DFT results

Task: estimate the r²SCAN result for BaScCo4P4 (space group P4/mmm).
Answer: net magnetization 0.26 μB/atom

Task: estimate the r²SCAN+rVV10 with HSE06 band edges result for a bilayer with MoO3 on top of MoSe2 (remark: unreliable, as it has next to no gap; this method failed a lab check: barrier for holes).
Answer: valence band offset ΔE_v (positive if lower in MoO3) 2.789 eV

Q: What does r²SCAN give for YSc2Ni4Ge4 (space group Immm)?
A: The 4d-projected local density of states at the Fermi level per eV per yttrium atom is 0.58, the 3d-projected local density of states at the Fermi level per eV per scandium atom is 0.39, the 3d-projected local density of states at the Fermi level per eV per nickel atom is 0.43, the 4s-projected local density of states at the Fermi level per eV per germanium atom is 0.010 and the 4p-projected local density of states at the Fermi level per eV per germanium atom is 0.25.

Q: What does r²SCAN+rVV10 give for GdAsTe (space group Pnma)?
A: The number of 5d electrons per gadolinium atom in filled states is 2.1, the number of 4f electrons per gadolinium atom in filled states is 7.1, the occupied Gd 4f band center relative to the valence band maximum is -5.40 eV, the number of 4s electrons per arsenic atom in filled states is 1.7, the occupied As 4s band center relative to the valence band maximum is -10.70 eV and the number of 4p electrons per arsenic atom in filled states is 3.4.

Task: estimate the r²SCAN result for HfPtAu (space group I4mm).
Answer: density of states at the Fermi level with spin-orbit coupling 0.32 per eV per atom

Task: estimate the r²SCAN result for Sc3NiSi3 (space group C2/m).
Answer: density 3.96 g cm⁻³, E_hull (compound itself excluded from the hull) -1 meV atom⁻¹, cohesive energy 5.27 eV atom⁻¹ and N(E_F) 0.47 per eV per atom

Task: estimate the SevenNet-0 (machine-learned potential) result for Co2NiPt3Cu6 (space group C2/m).
Answer: formation energy 0.02 eV atom⁻¹

Task: estimate the r²SCAN result for Cs2ReF7 (space group C2/c).
Answer: formation energy -2.76 eV atom⁻¹

Q: What does GGA-PBEsol give for Ti2MoSn (space group P4/mmm)?
A: The wavenumber of the lowest-lying optical phonon at the Brillouin zone centre (negative if imaginary) is 142.7 1/cm, the phonon-limited in-plane resistivity ρ_ab at 300 K is 36.54 μΩ-cm, the c-axis electron-phonon resistivity at 300 K is 31.03 μΩ-cm, the electron-phonon mass enhancement parameter λ is 0.375 and the electron mean free path at 300 K is 5.575 nm.

Q: What does r²SCAN+rVV10 give for Im-3m Fe(110) on P6/mmm NbAu2(11-20)?
A: The interfacial work of separation is 4.59 J m-2, the shortest interatomic distance across the interface is 2.64 Å and the contact potential difference V_CPD is -0.02 eV.

Q: What does HSE give for Ge vacancy in In2GeSe (space group I-42d) (remark: further charges may be stable)?
A: The (2+/+) defect level above the top of the valence band is 0.48 eV, the (2+/+) defect level below the bottom of the conduction band is 0.01 eV, the (+/0) defect level above the top of the valence band is 0.49 eV and the (+/0) defect level below the bottom of the conduction band is 0.00 eV.

Q: What does HSE06 + SOC give for electrons in CaBiO3 (space group R3)?
A: The thermoelectric power (TEP) at 600 K with doping of 1e+18 per cubic centimetre is -621 μV/K, the thermoelectric power (TEP) at 600 K with doping of 1e+19 per cubic centimetre is -423 μV/K, the thermoelectric power (TEP) at 600 K with doping of 1e+20 per cubic centimetre is -231 μV/K and the thermoelectric power (TEP) at 600 K with doping of 1e+21 per cubic centimetre is -83 μV/K.

Q: What does GGA-PBEsol give for MgCdTe2 (space group R3m) (-3% uniaxial strain along [0001], other dimensions held)?
A: The E(ε) − E(0) is 6.012 meV atom⁻¹ and the uniaxial stress σ (positive in tension) is -1.862 GPa.

Q: What does r²SCAN+rVV10 give for C8H12O3 (space group P-1)?
A: The ΔE(VB1–VB2) is 0.06 eV.

Q: What does HISS give for RuCo2Ni (space group P4/mmm) (remark: doubtful: the cell isn't fully relaxed)?
A: The density of states N(E) averaged over approximately E_F ± 0.4 eV is 0.290 states/eV per atom, the spin polarization ratio near the Fermi energy is -35.97 % and the maximum site-projected spin moment is 2.161 μ_B.

Q: What does r²SCAN+rVV10 give for C19H18N2O (space group Cc)?
A: The cell volume per atom is 8.9 Å³ per atom.